Simulation summary

IrScSi3 (space group I4mm) by DFT (PBE) => conventional cell volume 164.5 Å³, number of atoms in the cell 10